DFT results

| Crystal | Symmetry | Method | Remark | Result |
|---|---|---|---|---|
| rubidium-intercalated graphite (RbC8) | - | r²SCAN | - | magnetic moment per formula unit 0.00 μB |
| trigonal TiW2MoCo8 | P3m1, #156 | v2-sregTM | another spin order may be lower | magnetic moment 10.12 μB/formula unit |
| tetragonal Cu9SbAs2S12 | I-42m, #121 | HSE | - | magnetic moment 0.00 μB/formula unit |
| rhombohedral CuTaBr3Cl3 | R3, #146 | r2SCAN+D4 | - | net moment per formula unit 0.00 μB |
| orthorhombic Er(OH)Se | Pnma, #62 | r2SCAN+rVV10 | 4f moments left out | magnetic moment 0.00 μB/formula unit |
| CsCl-type InTe | - | r²SCAN | - | net magnetic moment 0.00 μB per formula unit |
| orthorhombic Ca3IrC | Immm, #71 | r2SCAN+rVV10 | - | net moment 0.00 μB per formula unit |
| BaRh3In2 | P6/mmm | r²SCAN | - | net magnetic moment 0.00 μB per formula unit |